[DD-r2SCANH with spin-orbit coupling] In4SeS5 [Pmmn]: E_g^dir − E_g (DD-r2SCANH) = 0.00 eV
[DD-r2SCANH with spin-orbit coupling] orthorhombic strontium zirconate [No. 62]: E_g^dir − E_g (DD-r2SCANH) = 0.03 eV
[DD-r2SCANH with spin-orbit coupling] monoclinic germanium nitride [No. 8]: E_g^dir − E_g (DD-r2SCANH) = 0.00 eV
[DD-r2SCANH with spin-orbit coupling] Cu6Zn3As4S12 [R3]: E_g^dir − E_g (DD-r2SCANH) = 0.16 eV
[DD-r2SCANH with spin-orbit coupling] tetragonal CdBe3Te4 [No. 115]: E_g^dir − E_g (DD-r2SCANH) = 0.02 eV
[DD-r2SCANH with spin-orbit coupling] cadmium metagermanate ilmenite [No. 148]: E_g^dir − E_g (DD-r2SCANH) = 0.15 eV